{"compound": "La2Au2Sb", "space_group": "P4/mbm, No. 127", "method": "r²SCAN+rVV10", "average volume per atom [Å³ per atom]": 26.4}
{"compound": "rock-salt CaPo", "method": "r²SCAN+rVV10", "maximum M_2 (longitudinal acoustic mode) [10⁻¹⁵ s³/kg]": 9.00, "Brillouin figure (n⁷p²/ρv)_max [10⁻⁹ m² s/kg]": 262.8, "maximum stress-optic constant C [per TPa]": 8.30}
{"compound": "Fm-3m AgCl(100) on top of F-43m InAs(100)", "method": "r²SCAN+rVV10 with HSE06 band edges", "valence-band offset (film minus the substrate) [eV]": -1.32, "conduction-band offset (film minus the substrate) [eV]": 0.75}
{"compound": "ordered CsSnCl2.5I0.5", "space_group": "Amm2, No. 38", "system": "+2% biaxial strain in the (001) plane, other dimensions held", "method": "hybrid DFT (HSE06)", "theoretical bandgap [eV]": 2.15}
{"compound": "KPuSn2F8", "space_group": "P-1", "method": "r²SCAN shifted to the HSE06 gap", "long-wavelength refractive index": 1.59, "high-frequency dielectric constant": 2.54, "index of refraction at 589 nm": 1.61, "optical birefringence (λ → ∞)": 0.047, "Δn at 589 nm": 0.053, "Abbe number": 47}
{"compound": "Ca2MgAg3", "space_group": "P63/mmc, No. 194", "method": "DFT (r2SCAN)", "Ca 3d PDOS at E_F (states/eV/Ca atom)": 0.68, "Ag 4d PDOS at E_F (states/eV/Ag atom)": 0.037}
{"compound": "Y4PdAl", "space_group": "F-43m, No. 216", "method": "DFT (r2SCAN)", "density of states at the Fermi level [per eV per atom]": 0.95}
{"compound": "Ni3IrGa", "space_group": "P21/c, No. 14", "method": "DFT (r2SCAN)", "gallium electric field gradient (V_zz) [×10²¹ V/m²]": 4.18, "gallium electric field gradient (EFG) asymmetry parameter": 0.66, "magnitude of e²qQ/h at the Ga site [MHz]": 17.3, "frequency of the uppermost Ga NQR line [MHz]": 9.25}